Calculated properties

CsWS3 in Immm was studied in r2SCAN+rVV10, where its total spin moment per formula unit equals 0.00 μB.

Within r2SCAN+U, CrV2O6 in P2_1 (remark: the magnetic order is undecided) is found to have a total spin moment per formula unit of 4.00 μB.

BaPtAs2 in Cmcm was studied in r2SCAN+rVV10, where its total spin moment per formula unit equals 0.00 μB.

Y3Os in Pnma was studied in DFT (r2SCAN), where its total spin moment per formula unit equals 0.00 μB.